{"formula": "PtHf2S2Se4", "sg": "Cm, monoclinic", "xc": "HSE06+D3(BJ)", "calculated lowest direct bandgap [eV]": 1.657}
{"formula": "manganese ditelluride(100)", "sg": "Pnnm, orthorhombic", "case": "top layer Te, then Mn", "xc": "DFT (r2SCAN)", "site-projected magnetic moment of the outermost Mn atoms [Bohr magnetons]": 4.00}
{"formula": "Zr3NbC4", "sg": "R-3m", "case": "(01-12) surface, ending in half a plane of Zr over 2 C", "xc": "DFT (r2SCAN)", "isotropic surface stress f (tensile positive) [N/m]": 0.3}
{"formula": "LuLaCs2S4", "sg": "P-3m1, trigonal", "xc": "r2SCAN+rVV10", "absolute value of eQV_zz/h at the lanthanum nucleus [MHz]": 11.4, "highest La NQR frequency [MHz]": 2.44, "electric field gradient Vzz at Lu [×10²¹ V/m²]": 9.06, "EFG asymmetry (Lu)": 0.00, "absolute value of eQV_zz/h at the lutetium nucleus [MHz]": 764, "highest Lu NQR frequency [MHz]": 164}
{"formula": "Al2Ga2As3Sb", "sg": "C2, monoclinic", "case": "-2% biaxial strain in the (001) plane", "xc": "HISS", "calculated lowest direct bandgap [eV]": 1.810, "strain energy [meV/atom]": 8.888, "average in-plane stress (tensile positive) [GPa]": -3.028}
{"formula": "Sr6In2Ga", "sg": "Fmmm", "xc": "DFT (r2SCAN)", "color coordinate L*": 82, "CIELAB red-green coordinate a*": 0.00, "CIELAB b*": 18, "CIELAB chroma C*": 18}
{"formula": "GaBi3S6", "sg": "Cmc21, orthorhombic", "case": "Ga-site Si", "xc": "hybrid DFT (HSE06)", "(+/0) thermodynamic transition level above the valence band edge [eV]": 2.14, "donor ionization energy (+/0) [eV]": 0.00}
{"formula": "MgIBr", "sg": "C2/m, monoclinic", "xc": "r2SCAN+rVV10", "C11 [GPa]": 20.8, "C12 [GPa]": 9.6, "C13 [GPa]": 12.1, "C22 [GPa]": 56.7, "C23 [GPa]": 13.4, "C33 [GPa]": 43.9}
{"formula": "PtTa2Se4S2", "sg": "C2/m, monoclinic", "xc": "r2SCAN+rVV10", "Drude plasma frequency [eV]": 2.09, "root mean square (RMS) electron velocity on the Fermi surface [×10⁵ m/s]": 4.94, "figure of merit ρ0λ [×10⁻¹⁶ Ω m²]": 59.0, "lowest Drude plasma frequency [eV]": 0.26, "maximum Drude plasma frequency [eV]": 3.49, "ρλ product along the best axis [×10⁻¹⁶ Ω m²]": 21.8}
{"formula": "MgZr(BO3)2", "sg": "R-3", "xc": "DFT (r2SCAN)", "n(Zr 4d) per atom summed over filled states": 1.7, "DOS-weighted average of E − E_VBM over occupied Zr 4d states [eV]": -3.53, "n(B 2p) per atom summed over filled states": 1.0, "DOS-weighted average of E − E_VBM over occupied B 2p states [eV]": -4.41, "n(O 2p) per atom summed over filled states": 5.0, "DOS-weighted average of E − E_VBM over occupied O 2p states [eV]": -2.64}
{"formula": "MnRh3H4", "sg": "Pm-3m", "xc": "DFT (r2SCAN)", "unscreened Drude plasma frequency ħω_p [eV]": 4.54, "lowest bulk plasmon energy [eV]": 17.61, "solar energy absorption of an opaque layer [%]": 42, "visible transmittance T_vis at a film thickness of 10 nm [%]": 18, "average interband dielectric loss factor ε″ over the 800–2500 nm band": 29}
{"formula": "ZrYSb", "sg": "P4/nmm, tetragonal", "xc": "r2SCAN+rVV10", "unscreened Drude plasma frequency ħω_p [eV]": 3.30, "smallest principal Drude plasma energy ħω_p [eV]": 2.02, "lowest bulk plasmon energy [eV]": 15.77, "solar energy absorption of an opaque layer [%]": 52, "visible transmittance T_vis at a film thickness of 10 nm [%]": 36, "spectral width of the indefinite-permittivity range [eV]": 0.00}
{"formula": "C9H8Cl3NO2", "sg": "P-1, triclinic", "xc": "r2SCAN+rVV10", "electric field gradient Vzz at N [×10²¹ V/m²]": -10.4, "EFG asymmetry (N)": 0.21, "absolute value of eQV_zz/h at the nitrogen nucleus [MHz]": 5.12, "highest N NQR frequency [MHz]": 4.11}
{"formula": "Ag3Li2KO6", "sg": "C2/m, monoclinic", "xc": "MACE-MPA-0 (machine-learned potential)", "formation energy from the elements [eV atom⁻¹]": -0.8}
{"formula": "Ag2Cd3P4O14", "sg": "P-1, triclinic", "xc": "DFT (r2SCAN)", "P–O nearest-neighbor distance [Å]": 1.51, "Cd–O nearest-neighbor distance [Å]": 2.27, "Ag–O nearest-neighbor distance [Å]": 2.34}
{"formula": "SrNaB12", "sg": "Fm-3m, cubic", "xc": "DFT (r2SCAN)", "D(EF) [per eV per atom]": 0.11}
{"formula": "SrCa8As6", "sg": "R-3", "case": "interstitial H, in the growth that favours it most", "xc": "r2SCAN+rVV10 with HSE06 band edges", "energy of formation for net charge +1 with the electron chemical potential at the VBM [eV]": 0.62, "energy of formation for net charge -1 with the electron chemical potential at the VBM [eV]": 2.09}
{"formula": "ZrCu2Se3", "sg": "C2/m, monoclinic", "xc": "DFT (PBEsol)", "remark": "without LO-TO splitting", "highest-frequency Γ mode without LO–TO splitting [1/cm]": 273}
{"formula": "delafossite CuInO2", "sg": "R-3m", "case": "+2.25% shear strain between [0001] and [11-20]", "xc": "PET-OMat-S+D3(BJ) (machine-learned potential)", "strain energy [meV/atom]": 0.463, "σ_shear [GPa]": 0.510}
{"formula": "InFeBa2O6", "sg": "Fm-3m, cubic", "xc": "r2SCAN+U", "Im ε_inter at ħω = 3 eV": 6.3, "Im ε_inter at ħω = 5 eV": 1.9}
{"formula": "Zr4NiPd", "sg": "P4/mcc", "xc": "DFT (r2SCAN)", "electric field gradient Vzz at Zr [×10²¹ V/m²]": -7.07, "EFG asymmetry (Zr)": 0.78, "absolute value of eQV_zz/h at the zirconium nucleus [MHz]": 30.1, "highest Zr NQR frequency [MHz]": 8.24, "electric field gradient Vzz at Ni [×10²¹ V/m²]": 1.85, "EFG asymmetry (Ni)": 0.00}
{"formula": "Zn0.629Ge0.371Te", "sg": "F-43m", "case": "random alloy", "xc": "r2SCAN+rVV10", "remark": "The cell didn't keep the structure that is given, since its atoms moved up to 1.1 Å from their sites and it was strained by 12%, so its values are those of a distorted form", "mean Zn–Te bond distance in the given structure [Å]": 2.65, "mean Ge–Te bond distance in the given structure [Å]": 2.89}
{"formula": "Al3IrLa2", "sg": "R-3m, rhombohedral", "xc": "DFT (r2SCAN)", "Drude plasma frequency [eV]": 3.39, "root mean square (RMS) electron velocity on the Fermi surface [×10⁵ m/s]": 5.10, "figure of merit ρ0λ [×10⁻¹⁶ Ω m²]": 23.5, "lowest Drude plasma frequency [eV]": 3.31, "maximum Drude plasma frequency [eV]": 3.53, "ρλ product along the best axis [×10⁻¹⁶ Ω m²]": 23.3}
{"formula": "ZrGd3O", "sg": "Pm-3m, cubic", "xc": "DFT (r2SCAN)", "D(EF) [per eV per atom]": 0.86}